Computed values

Q: What does r2SCAN+U+rVV10 give for trigonal Br6CsIrNi [#149]?
A: The width of the fully spin-polarized energy window below the VBM is 0.01 eV and the conduction band edge splitting ΔEc between spin channels is 0.23 eV.

Q: What does r²SCAN give for monoclinic F4LiZn [#14]?
A: The width of the fully spin-polarized energy window below the VBM is 0.13 eV and the conduction band edge splitting ΔEc between spin channels is 7.02 eV.

Q: What does r2SCAN+rVV10 give for Rb3Sc2UTe6 [C2/m]?
A: The width of the fully spin-polarized energy window below the VBM is 1.14 eV and the conduction band edge splitting ΔEc between spin channels is 0.13 eV.

Task: estimate the r2SCAN+U result for triclinic NiO7P2 [#2].
Answer: width of the fully spin-polarized energy window below the VBM 0.18 eV and conduction band edge splitting ΔEc between spin channels 6.28 eV